Crystal & Symmetry & Case & Theory & Result \\
\hline
F9K3Zn2 & P-3m1, no. 164 & - & DFT-r2SCAN & saturation magnetization 0.12 T; spin polarisation P(EF) -100 % \\
Ag2F6P & C2/c, no. 15 & - & DFT-r2SCAN & Ag-4d N(EF) per eV per Ag atom 0.008; P-3p N(EF) per eV per P atom 0.00; F-2p N(EF) per eV per F atom 0.001 \\
BCaFeN & P4/nmm, no. 129 & - & DFT-r2SCAN & Bader volume averaged over Ca sites 11.5 Å^3; Bader volume averaged over Fe sites 13.0 Å^3; Bader volume averaged over B sites 7.7 Å^3; Bader volume averaged over N sites 16.3 Å^3 \\
MoCoPt2 & P4/mmm & - & DFT-r2SCAN & bulk modulus K 255 GPa \\
Sc1.5In0.5Ge2O7 & C2/m, no. 12 & chemically disordered alloy & DFT-r2SCAN & atomic volume 12.6 Å³/atom \\
NaCl-type lanthanum bismuthide & - & (111) facet, terminated by half a layer of La over Bi & r2SCAN+rVV10 & surface energy γ 1.33 J m-2 \\
AlCo2W3 & Fd-3m, no. 227 & - & DFT-r2SCAN & mass density 14.22 g/cm^3; energy above the lowest-energy combination of other phases 240 meV/atom; cohesive energy per atom 6.10 eV/atom; density of states at the Fermi level 0.77 per eV per atom \\
PtS4Sn & R-3m, no. 166 & - & r2SCAN+rVV10 & calculated minimum vertical gap between the valence and conduction bands 1.77 eV \\